First-principles data

Task: estimate the TM result for ZrS [P4/nmm, No. 129] (+0.8% biaxial strain parallel to (110)) (remark: doubtful).
Answer: ⟨v$_F$⟩ 4.529 10⁵ m/s

Task: estimate the HSE12 result for Rh3Zn [P4/mmm] (remark: doubtful).
Answer: ⟨v$_F$⟩ 5.918 10⁵ m/s

Q: What does DFT-HSE06 give for Sc2RuIn [P4/mmm] (remark: doubtful)?
A: The ⟨v$_F$⟩ is 7.964 10⁵ m/s.

Task: estimate the DFT (LDA) result for Ca$_2$Pd [I4/mmm, No. 139].
Answer: ⟨v$_F$⟩ 4.181 10⁵ m/s